## intermetallic CrZn2Al8 (#12)
DFT (r2SCAN) results
Cr local moment: 2.80 μB

## CaLa2RuO6 (P21/c)
DFT (r2SCAN) results
Ru local moment: 1.17 μB

## intermetallic Na15Pb4 (#220)
DFT (r2SCAN) results
Pb local moment: 0.08 μB

## intermetallic VMnCo2 (#225)
DFT (r2SCAN) results
V local moment: -0.23 μB
Mn local moment: 3.36 μB
Co local moment: 1.51 μB

## yttrium uranium oxide Y3UO7 (#63)
r²SCAN+U results
U local moment: 0.87 μB

## europium neptunium oxide EuNpO4 (#166)
DFT (r2SCAN) results
Eu local moment: 6.08 μB

## intermetallic V6FeRh (#65)
DFT (r2SCAN) results
Fe local moment: 1.87 μB
Rh local moment: 0.21 μB

## intermetallic Ti6TaFe5 (#71)
DFT (r2SCAN) results
Ta local moment: 0.45 μB

## scandium hafnium cobalt silicide ScHfCoSi2 (#12)
DFT (r2SCAN) results
Co local moment: 0.64 μB

## lithium cerium scandium sulfide Li4CeSc3S8 (#166)
DFT (r2SCAN) results
Ce local moment: 0.94 μB

## intermetallic Ca8RhBi2 (#12)
DFT (r2SCAN) results
Rh local moment: 0.17 μB

## UIrPt4 (F-43m)
DFT (r2SCAN) results
U local moment: 1.67 μB
Ir local moment: -1.00 μB
Pt local moment: -0.17 μB